Crystal	Symmetry	Case	Method	Remark	Result
GeSi₂O₆	C2/c, #15	free holes	HSE06+SOC	-	thermoelectric power at 900 K and a carrier density of 1e+18 cm⁻³ 804 μV/K; thermoelectric power at 900 K and a carrier density of 1e+19 cm⁻³ 606 μV/K; thermoelectric power at 900 K and a carrier density of 1e+20 cm⁻³ 409 μV/K; thermoelectric power at 900 K and a carrier density of 1e+21 cm⁻³ 217 μV/K
Sn2P2S6	P21/c	holes	r²SCAN+SOC	-	thermoelectric power at 900 K and a carrier density of 1e+18 cm⁻³ 725 μV/K; thermoelectric power at 900 K and a carrier density of 1e+19 cm⁻³ 527 μV/K; thermoelectric power at 900 K and a carrier density of 1e+20 cm⁻³ 329 μV/K; thermoelectric power at 900 K and a carrier density of 1e+21 cm⁻³ 138 μV/K
BaAlGeF	P4/nmm, #129	conduction electrons	r²SCAN+SOC	The undoped crystal's own electrons and holes change the coefficient by 10 μV/K or more up to 10²⁰ per cm³ at 300 K, up to 10²⁰ at 600 K and up to 10²⁰ at 900 K, and the second set's often at heavier doping and lower temperature too. Those values, of which some even have their sign reversed, hang on the overlap, and on giving electrons and holes the same relaxation time. r2SCAN can close a real gap. HSE06 gives these bands no gap	thermoelectric power at 900 K and a carrier density of 1e+18 cm⁻³ 34 μV/K; thermoelectric power at 900 K and a carrier density of 1e+19 cm⁻³ 34 μV/K; thermoelectric power at 900 K and a carrier density of 1e+20 cm⁻³ 26 μV/K; thermoelectric power at 900 K and a carrier density of 1e+21 cm⁻³ -49 μV/K
ferrielectric copper indium phosphorus sulfide	-	free holes	HSE06+SOC	-	thermoelectric power at 900 K and a carrier density of 1e+18 cm⁻³ 797 μV/K; thermoelectric power at 900 K and a carrier density of 1e+19 cm⁻³ 598 μV/K; thermoelectric power at 900 K and a carrier density of 1e+20 cm⁻³ 400 μV/K; thermoelectric power at 900 K and a carrier density of 1e+21 cm⁻³ 202 μV/K
BaLa₂ZnS₅	I4/mcm, #140	free holes	HSE06+SOC	-	thermoelectric power at 900 K and a carrier density of 1e+18 cm⁻³ 692 μV/K; thermoelectric power at 900 K and a carrier density of 1e+19 cm⁻³ 494 μV/K; thermoelectric power at 900 K and a carrier density of 1e+20 cm⁻³ 300 μV/K; thermoelectric power at 900 K and a carrier density of 1e+21 cm⁻³ 127 μV/K
LiBaGe₂	Pnma, #62	free holes	HSE06+SOC	-	thermoelectric power at 900 K and a carrier density of 1e+18 cm⁻³ 3 μV/K; thermoelectric power at 900 K and a carrier density of 1e+19 cm⁻³ 3 μV/K; thermoelectric power at 900 K and a carrier density of 1e+20 cm⁻³ 2 μV/K; thermoelectric power at 900 K and a carrier density of 1e+21 cm⁻³ -1 μV/K
La₃CuGeS₇	P6₃, #173	free holes	r²SCAN+SOC	-	thermoelectric power at 900 K and a carrier density of 1e+18 cm⁻³ 759 μV/K; thermoelectric power at 900 K and a carrier density of 1e+19 cm⁻³ 560 μV/K; thermoelectric power at 900 K and a carrier density of 1e+20 cm⁻³ 362 μV/K; thermoelectric power at 900 K and a carrier density of 1e+21 cm⁻³ 170 μV/K
PbSeO3	P21/m	electrons	HSE06+SOC	-	thermoelectric power at 900 K and a carrier density of 1e+18 cm⁻³ -610 μV/K; thermoelectric power at 900 K and a carrier density of 1e+19 cm⁻³ -413 μV/K; thermoelectric power at 900 K and a carrier density of 1e+20 cm⁻³ -226 μV/K; thermoelectric power at 900 K and a carrier density of 1e+21 cm⁻³ -106 μV/K
defect chalcopyrite zinc aluminum selenide	-	free holes	r²SCAN+SOC	-	thermoelectric power at 900 K and a carrier density of 1e+18 cm⁻³ 780 μV/K; thermoelectric power at 900 K and a carrier density of 1e+19 cm⁻³ 582 μV/K; thermoelectric power at 900 K and a carrier density of 1e+20 cm⁻³ 385 μV/K; thermoelectric power at 900 K and a carrier density of 1e+21 cm⁻³ 197 μV/K
Ag₂AlBO₄	I-4, #82	conduction electrons	r²SCAN+SOC	-	thermoelectric power at 900 K and a carrier density of 1e+18 cm⁻³ -519 μV/K; thermoelectric power at 900 K and a carrier density of 1e+19 cm⁻³ -325 μV/K; thermoelectric power at 900 K and a carrier density of 1e+20 cm⁻³ -146 μV/K
BiB₂O₄F	P3₂, #145	conduction electrons	r²SCAN+SOC	-	thermoelectric power at 900 K and a carrier density of 1e+18 cm⁻³ -780 μV/K; thermoelectric power at 900 K and a carrier density of 1e+19 cm⁻³ -581 μV/K; thermoelectric power at 900 K and a carrier density of 1e+20 cm⁻³ -383 μV/K; thermoelectric power at 900 K and a carrier density of 1e+21 cm⁻³ -185 μV/K
Ba2MgSi2O7	P-421m	electrons	r²SCAN+SOC	-	thermoelectric power at 900 K and a carrier density of 1e+18 cm⁻³ -545 μV/K; thermoelectric power at 900 K and a carrier density of 1e+19 cm⁻³ -348 μV/K; thermoelectric power at 900 K and a carrier density of 1e+20 cm⁻³ -166 μV/K
Pb₂As₃O₆Br	P2₁/m, #11	free holes	HSE06+SOC	-	thermoelectric power at 900 K and a carrier density of 1e+18 cm⁻³ 771 μV/K; thermoelectric power at 900 K and a carrier density of 1e+19 cm⁻³ 572 μV/K; thermoelectric power at 900 K and a carrier density of 1e+20 cm⁻³ 375 μV/K; thermoelectric power at 900 K and a carrier density of 1e+21 cm⁻³ 186 μV/K
antifluorite dimagnesium plumbide	-	conduction electrons	r²SCAN+SOC	The undoped crystal's own electrons and holes change the coefficient by 10 μV/K or more up to 10²⁰ per cm³ at 300 K, up to 10²⁰ at 600 K and up to 10²⁰ at 900 K, and the second set's often at heavier doping and lower temperature too. Those values hang on the overlap, and on giving electrons and holes the same relaxation time. r2SCAN can close a real gap. HSE06 gives these bands no gap	thermoelectric power at 900 K and a carrier density of 1e+18 cm⁻³ -83 μV/K; thermoelectric power at 900 K and a carrier density of 1e+19 cm⁻³ -87 μV/K; thermoelectric power at 900 K and a carrier density of 1e+20 cm⁻³ -111 μV/K; thermoelectric power at 900 K and a carrier density of 1e+21 cm⁻³ -112 μV/K
BaIn₂(P₂O₇)₂	C2/c, #15	conduction electrons	HSE06+SOC	-	thermoelectric power at 900 K and a carrier density of 1e+18 cm⁻³ -548 μV/K; thermoelectric power at 900 K and a carrier density of 1e+19 cm⁻³ -351 μV/K; thermoelectric power at 900 K and a carrier density of 1e+20 cm⁻³ -167 μV/K
ScIn₃S₆	R3, #146	free holes	r²SCAN+SOC	-	thermoelectric power at 900 K and a carrier density of 1e+18 cm⁻³ 800 μV/K; thermoelectric power at 900 K and a carrier density of 1e+19 cm⁻³ 601 μV/K; thermoelectric power at 900 K and a carrier density of 1e+20 cm⁻³ 404 μV/K; thermoelectric power at 900 K and a carrier density of 1e+21 cm⁻³ 211 μV/K